Task: estimate the PET-OMat-S+D3(BJ) (machine-learned potential) result for W$_{3}$MoSe$_{4}$TeS$_{3}$ in Pm.
Answer: volume of the conventional unit cell 234.7 Å³ and number of atoms in the cell 12

Q: What does r2SCAN+rVV10 give for C16H20CoN14 in P-1?
A: The volume of the conventional unit cell is 448.3 Å³ and the number of atoms in the cell is 51.

Q: What does rev-vdW-DF2 give for NiGa$_{2}$S$_{4}$ in C2/m?
A: The volume of the conventional unit cell (Z = 2) is 272.0 Å³.

Q: What does DFT-PBE give for Heusler Ni$_{2}$VGa?
A: The volume of the conventional unit cell is 195.5 Å³ and the number of formula units Z is 4.

Q: What does DFT-HSE06 give for Au7CuInNb in Cm?
A: The volume of the conventional unit cell is 346.0 Å³, the number of atoms in the cell is 20 and the volume per atom is 17.30 Å³.

Task: estimate the r2SCAN+D3(BJ)-ATM result for Ca$_{2}$RuZnO$_{6}$ in I4/m.
Answer: volume of the conventional unit cell (20 atoms) 226.1 Å³

Q: What does r2SCAN+rVV10 give for Hg2SbP in R3m?
A: The volume of the conventional unit cell (hexagonal axes) is 290.5 Å³ and the number of formula units Z is 3.

Q: What does DFT-r2SCAN give for AcCoPH in P4/nmm?
A: The volume of the conventional unit cell is 132.8 Å³ and the number of atoms in the cell is 8.

Q: What does DFT-PBEsol give for 6R-CaGe2 in R-3m?
A: The volume of the conventional unit cell (hexagonal axes, 18 atoms) is 414.8 Å³.

Q: What does DFT-r2SCAN give for Th$_{2}$MoOs$_{3}$ in R$\bar{3}$m?
A: The volume of the conventional unit cell (hexagonal axes, Z = 3) is 350.6 Å³ and the volume per atom is 19.48 Å³.

Q: What does r2SCAN+U give for Ti$_{2}$GeO$_{5}$ in Imma?
A: The volume of the conventional unit cell (Z = 4) is 388.2 Å³.

Task: estimate the r2SCAN+rVV10 result for Na3TaO4 in C2/c.
Answer: volume of the conventional unit cell (Z = 8) 755.8 Å³

Task: estimate the DFT-r2SCAN result for GaSbTe$_{3}$ in P2$_{1}$/m.
Answer: volume of the conventional unit cell (Z = 2) 326.9 Å³ and volume per atom 32.69 Å³

Q: What does r2SCAN+rVV10 give for Co$_{5}$Ni in P$\bar{6}$2m?
A: The volume of the conventional unit cell is 63.00 Å³, the number of formula units Z is 1 and the volume per atom is 10.50 Å³.

Q: What does MACE-MPA-0 (machine-learned potential) give for ZnHg5S2Te4 in P3m1?
A: The volume of the conventional unit cell is 389.8 Å³ and the number of formula units Z is 1.

Task: estimate the DFT-PBEsol result for InAl$_{3}$P$_{2}$As$_{2}$ in R3m.
Answer: volume of the conventional unit cell (hexagonal axes) 548.8 Å³ and number of formula units Z 3

Task: estimate the DFT-r2SCAN result for Sc$_{4}$Mg$_{3}$Al in P4/mmm.
Answer: volume of the conventional unit cell 177.1 Å³, number of formula units Z 1 and volume per atom 22.14 Å³

Q: What does DFT-HSE06 give for Lu$_{3}$O$_{4}$Cl in P4/mmm?
A: The volume of the conventional unit cell (Z = 1) is 129.4 Å³.

Q: What does MACE-MPA-0 (machine-learned potential) give for Pb$_{3}$GeS$_{4}$ in Amm2?
A: The volume of the conventional unit cell (16 atoms) is 418.4 Å³.

Task: estimate the DFT-r2SCAN result for Sr16Al24AsO48Se3 in F-43m.
Answer: volume of the conventional unit cell (Z = 4) 6492 Å³

Task: estimate the SevenNet-l3i5 (machine-learned potential) result for NpNi$_{2}$Si$_{2}$ in I4/mmm (remark: not the ground state).
Answer: volume of the conventional unit cell (10 atoms) 146.5 Å³

Task: estimate the HSEsol result for Pt$_{5}$Se$_{4}$ in P2$_{1}$/c.
Answer: volume of the conventional unit cell (Z = 2) 324.7 Å³

Q: What does DFT-PBEsol give for Si6GeCSn4 in C2?
A: The volume of the conventional unit cell (24 atoms) is 539.4 Å³.

Q: What does PET-OMAD-S (machine-learned potential) give for TiMoAlC in P$\bar{6}$m2?
A: The volume of the conventional unit cell is 105.4 Å³ and the number of formula units Z is 2.

Q: What does r2SCAN+U give for K2CoVO4(OH) in P21?
A: The volume of the conventional unit cell is 317.4 Å³, the number of atoms in the cell is 20 and the volume per atom is 15.87 Å³.

Q: What does DFT-PBEsol give for B$_{2}$AlAsSb$_{2}$ in P3m1?
A: The volume of the conventional unit cell (Z = 1) is 117.5 Å³.

Q: What does DFT-r2SCAN give for ThHfNb$_{2}$C$_{4}$ in P2/m?
A: The volume of the conventional unit cell (8 atoms) is 106.7 Å³ and the volume per atom is 13.34 Å³.

Task: estimate the DFT-r2SCAN result for SrNi$_{2}$ in P6/mmm.
Answer: volume of the conventional unit cell 59.37 Å³ and number of formula units Z 1

Task: estimate the DFT-r2SCAN result for Li$_{3}$CaLuSiN$_{4}$ in C2/m.
Answer: volume of the conventional unit cell 430.4 Å³ and number of formula units Z 4

Q: What does DFT-PBEsol give for Sn$_{3}$PbSeS$_{3}$ in Immm?
A: The volume of the conventional unit cell is 794.9 Å³ and the number of atoms in the cell is 32.

Q: What does DFT-HSE06 give for Mg$_{3}$WN$_{4}$ in Fmm2?
A: The volume of the conventional unit cell (32 atoms) is 331.5 Å³.

Task: estimate the PBEsol+D3(BJ) result for SiSe$_{2}$ in I$\bar{4}$2d (remark: doubtful: it relaxed to a cell whose proportions differ from the given one's by over 8%).
Answer: volume of the conventional unit cell 286.7 Å³ and number of formula units Z 4